Computed values

LaSn₃/SiGe(110) interface by r²SCAN -> interface energy 0.52 J/m²
3C-carborundum (space group F-43m), mobile holes (h⁺) by HSE06 with spin–orbit coupling -> Seebeck coefficient at 300 K (doping 1e+18 per cm³) 634 μV/K, Seebeck coefficient at 300 K (doping 1e+19 per cm³) 436 μV/K, Seebeck coefficient at 300 K (doping 1e+20 per cm³) 241 μV/K, Seebeck coefficient at 300 K (doping 1e+21 per cm³) 76 μV/K
TaNi₂Ga (space group P4/mmm) by PET-OMat-S (machine-learned potential) -> formation energy -0.30 eV per atom
half-Heusler TiCoAs(110) slab, outermost layer TiCoAs, subsurface TiCoAs, from the bulk band edges by r²SCAN -> surface electron affinity 3.01 eV
CsPbBrF₂ (space group Cmcm) by r²SCAN -> field gradient Vzz (Cs) -5.76 ×10²¹ V/m², field gradient's asymmetry (Cs) 0.29, quadrupole coupling size (Cs) 0.477 MHz, highest NQR line (Cs) 0.101 MHz, field gradient Vzz (Pb) 14.3 ×10²¹ V/m², field gradient's asymmetry (Pb) 0.57
MgSn₄Te₅ (space group R-3m), at a temperature of 300 K by r2SCAN+rVV10 (remark: These force constants put the top of the spectrum at 202 cm⁻¹, where frozen waves give 222, so the fit is doubtful) -> lattice thermal conductivity 0.97 W/(m K), isotopically pure lattice thermal conductivity 0.98 W/(m K), lattice thermal conductivity in 100 nm grains 0.91 W/(m K), lattice thermal diffusivity 0.73 mm²/s, isochoric heat capacity 1.33 MJ/(m³ K), heat capacity weighted anharmonic linewidth percent of frequency 5.8
Fe–Co–Ti–B glass (63 at.% Fe, 13 at.% Co, 10 at.% Ti and 14 at.% B) by r²SCAN (remark: a learned potential made the glass) -> harmonic heat capacity (100 K) 0.241 J/(g K), harmonic heat capacity (150 K) 0.336 J/(g K), harmonic heat capacity (200 K) 0.391 J/(g K), harmonic heat capacity (250 K) 0.423 J/(g K), harmonic heat capacity (300 K) 0.444 J/(g K), harmonic heat capacity (400 K) 0.468 J/(g K)
Nb₅Ga (space group Cmmm) by r²SCAN -> nearest neighbours (Nb–Nb) 2.78 Å, nearest neighbours (Nb–Ga) 2.82 Å